According to rVV10, Ni3Au6Sn2Bi (P3m1, No. 156) (remark: doubtful: it includes the strain energy of another functional's geometry) has a formation energy per atom of 0.1 eV per atom.
At the r2SCAN level, HfTaF6 (Fm-3m, No. 225) (remark: doubtful: a missing or small moment may come from starting with too little spin, or none) shows a formation energy per atom of -3.0 eV per atom.
At the HSE06+D3 level, ScWO4 (P-1, No. 2) shows a formation energy per atom of -2.7 eV per atom.
At the r2SCAN level, ZrNb2Ge (Cmcm) shows a formation energy per atom of -0.6 eV per atom.
According to r2SCAN, LiCdAs (P6_3mc, No. 186) has a formation energy per atom of -0.5 eV per atom.
At the r²SCAN+rVV10 level, In7AlAs8 (F-43m) shows a formation energy per atom of -0.4 eV per atom.
According to r²SCAN+rVV10, Cs6AgAu2I3 (C2/m) has a formation energy per atom of -0.9 eV per atom.
At the r2SCAN level, FeV4S8 (F-43m, No. 216) shows a formation energy per atom of -1.1 eV per atom.
At the r2SCAN level, DyRh2Si2 (P4/nmm, No. 129) shows a formation energy per atom of -1.1 eV per atom.
At the r²SCAN+U level, Ru6W4O27 (C2/m, No. 12) shows a formation energy per atom of -1.4 eV per atom.
At the r2SCAN level, RbZn2In2F7 (R32, No. 155) shows a formation energy per atom of -2.3 eV per atom.
According to r²SCAN+rVV10, K3NaW2O8 (C2/c, No. 15) has a formation energy per atom of -2.4 eV per atom.
According to r2SCAN, FeSiB (C2/m) has a formation energy per atom of -0.2 eV per atom.
At the r2SCAN level, Li2PdPtH6 (R-3, No. 148) shows a formation energy per atom of -0.4 eV per atom.
According to r2SCAN, La2PdPtZn4 (Amm2) has a formation energy per atom of -0.7 eV per atom.
According to r²SCAN+rVV10, corrected for spin-orbit coupling, Gd4GaSbS9 (Aea2, No. 41) has a formation energy per atom of -1.8 eV per atom.
At the r2SCAN level, AgMg2NpO6 (R3, No. 146) shows a formation energy per atom of -2.4 eV per atom.
According to LDA, Hg2Cu3S3Te2 (R3m, No. 160) (remark: doubtful: it includes the strain energy of another functional's geometry) has a formation energy per atom of -0.1 eV per atom.
According to r2SCAN, ordered Rb0.75Na0.25Si (P2_1/c, No. 14) has a formation energy per atom of -0.1 eV per atom.
According to OFR2, TaRhAgCu (F-43m) has a formation energy per atom of 0.1 eV per atom.
At the rSCAN level, RuCo2NiSi8 (P4/mmm) (remark: doubtful: it includes the strain energy of another functional's geometry) shows a formation energy per atom of -0.4 eV per atom.
According to PET-OMAD-S (machine-learned potential), SnHg2ZnS4 (I-42m, No. 121) has a formation energy per atom of -0.3 eV per atom.
According to LDA, Mn6C (P-31m) has a formation energy per atom of -0.1 eV per atom.
At the r2SCAN level, CaSm2Ni2 (R-3m) shows a formation energy per atom of -0.2 eV per atom.